Calculated properties

* Sc2O2Se (space group P-3m1, trigonal): DFT (PBEsol) cell volume (Z = 1) 70.00 Å³, volume per atom 14.00 Å³
* SmLuSi (samarium lutetium silicide) (space group I4/mmm, tetragonal): SevenNet-l3i5 (machine-learned potential) cell volume 307.3 Å³, number of formula units Z 4, volume per atom 25.61 Å³
* Ho-Tl-Bi compound Ho10Tl3Bi3 (space group P-62m, hexagonal): r2SCAN+rVV10 cell volume 446.9 Å³, number of atoms in the cell 16
* Sc3VO6 (scandium vanadium oxide) (space group Ia-3, cubic): r2SCAN+U cell volume 922.4 Å³, number of atoms in the cell 80
* Rb3Ho2SbTe6 (space group C2/m, monoclinic): r2SCAN+rVV10 cell volume (24 atoms) 877.4 Å³
* Ge5Si9 (space group R3m, rhombohedral): DFT (PBEsol) cell volume (hexagonal axes, 42 atoms) 877.3 Å³, volume per atom 20.89 Å³
* HfZr2Ru4Ge2Si2 (space group Immm, orthorhombic): HSEsol cell volume 340.1 Å³, number of formula units Z 2, volume per atom 15.46 Å³
* ordered Ga2.5Al1.5F11 (space group P1, triclinic): r2SCAN+rVV10 cell volume (30 atoms) 347.4 Å³
* WTeCl4 (space group P-1): r2SCAN+D3(BJ)-ATM cell volume 337.4 Å³, number of atoms in the cell 12
* ReMoB4 (rhenium molybdenum boride) (space group Cm, monoclinic): r2SCAN meta-GGA cell volume (Z = 2) 108.2 Å³
* alpha-zirconium: r2SCAN meta-GGA cell volume 47.02 Å³, number of atoms in the cell 2
* HgIn4Te3 (mercury indium telluride) (space group P-43m, cubic): r2SCAN+rVV10 cell volume 299.4 Å³, number of formula units Z 1